{"formula": "Al3GaSb4", "sg": "P-43m", "xc": "PET-OMat-S (machine-learned potential)", "unit cell volume [Å³]": 241.6, "number of formula units Z": 1, "volume per atom [Å³]": 30.20}
{"formula": "Cu14AuGa", "sg": "Amm2", "xc": "r2SCAN", "unit cell volume (32 atoms) [Å³]": 386.6}
{"formula": "Ca2TiMoO6", "sg": "Fm-3m", "xc": "PBE", "unit cell volume (Z = 4) [Å³]": 482.5}
{"formula": "FeNi2Sn3", "sg": "Cmmm", "xc": "r2SCAN", "unit cell volume [Å³]": 210.2, "number of formula units Z": 2}
{"formula": "Nb4VC5", "sg": "R-3m", "xc": "MACE-MPA-0 (machine-learned potential)", "unit cell volume (hexagonal axes) [Å³]": 328.9, "number of atoms in the cell": 30}
{"formula": "SrMgGe", "sg": "Pnma", "xc": "PET-MAD-S 1.6 (machine-learned potential)", "unit cell volume (Z = 4) [Å³]": 308.8}
{"formula": "KBiFe2O5", "sg": "C2/c", "xc": "r²SCAN+U", "unit cell volume [Å³]": 541.1, "number of atoms in the cell": 36, "volume per atom [Å³]": 15.03}
{"formula": "Ba2BiTe4", "sg": "C2/m", "xc": "r²SCAN+rVV10", "unit cell volume (14 atoms) [Å³]": 518.8}
{"formula": "Mg2Ni3O5", "sg": "R-3m", "xc": "r2SCAN", "unit cell volume (hexagonal axes, 30 atoms) [Å³]": 273.6}
{"formula": "AlGaN2", "sg": "P3m1", "xc": "PET-OMat-S (machine-learned potential)", "unit cell volume [Å³]": 44.74, "number of formula units Z": 1}
{"formula": "NbNi3Se5", "sg": "P2_1/m", "xc": "r²SCAN+rVV10", "unit cell volume [Å³]": 330.1, "number of atoms in the cell": 18}
{"formula": "Ga2NSb", "sg": "P3m1", "xc": "HSE06", "unit cell volume [Å³]": 298.9, "number of atoms in the cell": 16, "volume per atom [Å³]": 18.68}
{"formula": "GeSnO4", "sg": "C2", "xc": "optB88-vdW", "unit cell volume [Å³]": 412.3, "number of formula units Z": 4}
{"formula": "Tl3TeCl", "sg": "C2/m", "xc": "rVV10", "unit cell volume [Å³]": 715.0, "number of formula units Z": 4}
{"formula": "zinc-blende GaP", "sg": "F-43m", "xc": "LDA", "unit cell volume (8 atoms) [Å³]": 157.7}
{"formula": "ScInSe2", "sg": "P6_3/mmc", "xc": "r2SCAN", "unit cell volume [Å³]": 203.1, "number of atoms in the cell": 8}